At the PBEsol, harmonic level, sodium samarium manganese oxide (NaSmMnO4) in I4mm shows a PBEsol frequency of the lowest zone-center optical mode (imaginary given as negative) of 118 1/cm, a PBEsol maximum zone-center phonon frequency without the nonanalytic term of 662 1/cm, a min ωph(q) over cell-doubling q (PBEsol, < 0 if imaginary) of -33 1/cm, a GGA-PBEsol frequency of the leading phonon instability (negative, 0 if absent) of -33 1/cm and a maximum lattice vibrational frequency at the PBEsol level of 820 1/cm.